crystal & symmetry & functional & result \\
\hline
ScSb₃Se₄Te₂ & Pm, monoclinic & HSE06+D3(BJ) & volume of the conventional unit cell 264.7 Å³; number of atoms in the cell 10 \\
intermetallic Mg₂NbPt₃ & P4/mmm, tetragonal & r2SCAN & unit cell volume (Z = 1) 94.20 Å³; volume per atom 15.70 Å³ \\
lithium tantalum oxide (Li₂TaO₃) & Fddd, orthorhombic & r2SCAN & unit cell volume (96 atoms) 914.9 Å³; volume per atom 9.530 Å³ \\
Rb2Na2HfTe4 & C222 & HISS & unit cell volume 787.5 Å³; number of atoms in the cell 18 \\
zinc blende gallium antimonide & F-43m, cubic & r2SCAN & conventional cell volume (Z = 4) 230.6 Å³; volume per atom 28.83 Å³ \\
Cd₂Si₂AsP₃ & C2, monoclinic & PET-MAD-S 1.6 (machine-learned potential) & unit-cell volume 350.0 Å³; number of formula units Z 2 \\
Y2CoIn8 & P4/mmm & r2SCAN & volume of the conventional unit cell (11 atoms) 252.4 Å³ \\
francium barium fluoride (FrBa₂F₅) & I4/mmm, tetragonal & PBEsol & volume of the conventional unit cell 359.9 Å³; number of formula units Z 2 \\
intermetallic Ta₃NbRu₂ & P-1, triclinic & r2SCAN & cell volume V 198.1 Å³; number of formula units Z 2 \\
Sr₂Pt₄Sb₃As & P-4m2, tetragonal & r2SCAN & unit cell volume 226.1 Å³; number of atoms in the cell 10; volume per atom 22.61 Å³ \\
Ba₂Zn₂PBiO & Cm, monoclinic & r2SCAN & unit cell volume 342.6 Å³; number of atoms in the cell 14 \\
Mn₂Ir₂Co₂GaSi & P-4m2, tetragonal & LDA & volume of the conventional unit cell (8 atoms) 96.04 Å³ \\
tantalum niobium carbide (TaNb₃C₄) & Pm-3m, cubic & r2SCAN & unit cell volume 91.00 Å³; number of formula units Z 1 \\
intermetallic RuRh₂ & I4/mmm, tetragonal & PBEsol & unit cell volume (6 atoms) 80.68 Å³; volume per atom 13.45 Å³ \\
titanium rhodium indium antimonide (Ti₄Rh₄InSb₃) & P-43m, cubic & r2SCAN & unit-cell volume (12 atoms) 229.7 Å³ \\
GaAl₂P₂Sb & I-4m2, tetragonal & SCAN & cell volume (12 atoms) 277.2 Å³ \\
C16H12Cl3NO4 & P1 & r2SCAN+rVV10 & unit cell volume (Z = 2) 801.4 Å³; volume per atom 11.13 Å³ \\
HfRhSi & P-62m & SevenNet-0 (machine-learned potential) & cell volume (9 atoms) 143.1 Å³ \\
Pb2PoS & P63/mmc & r2SCAN & unit cell volume (Z = 2) 255.4 Å³; volume per atom 31.93 Å³ \\
NaPtPO₄ & I4/mcm, tetragonal & PBEsol & volume of the conventional unit cell (Z = 4) 414.3 Å³; volume per atom 14.80 Å³ \\
AgInSn & Pmc21 & PBEsol & conventional cell volume (Z = 2) 135.6 Å³; volume per atom 22.60 Å³ \\
CSi₅ & P3m1, trigonal & PET-OMat-S (machine-learned potential) & unit cell volume (Z = 1) 101.1 Å³ \\
intermetallic SrAg₂Au & I4/mmm, tetragonal & r2SCAN & unit cell volume (Z = 2) 176.2 Å³ \\
chalcopyrite magnesium silicon phosphide & - & r2SCAN+D3 & unit cell volume 328.8 Å³; number of atoms in the cell 16; volume per atom 20.55 Å³ \\
Ca₂ZrSnP₃N & Pm, monoclinic & MACE-MPA-0 (machine-learned potential) & unit cell volume 162.0 Å³; number of formula units Z 1 \\
intermetallic LiMgRhGa & F-43m, cubic & r2SCAN & volume of the conventional unit cell (Z = 4) 230.4 Å³ \\
Hf₂N₂S & P6₃/mmc, hexagonal & PBE & unit cell volume 144.6 Å³; number of formula units Z 2 \\
CsGaS2-mC16 & C2/c & r2SCAN & cell volume 505.3 Å³; number of atoms in the cell 16 \\
lead titanium sulfide (PbTiS₃) & Amm2, orthorhombic & LDA & unit cell volume (Z = 2) 213.6 Å³; volume per atom 21.36 Å³ \\
In3AlGaAs5 & Cm & PBEsol & unit cell volume (20 atoms) 517.0 Å³ \\
lanthanum tantalate & P2/c, monoclinic & MACE-MPA-0 (machine-learned potential) & unit cell volume (12 atoms) 168.9 Å³; volume per atom 14.07 Å³ \\
Ni₂Fe₃Nb(PO₄)₆ & R3, rhombohedral & r2SCAN+U & unit cell volume (hexagonal axes, 108 atoms) 1309 Å³ \\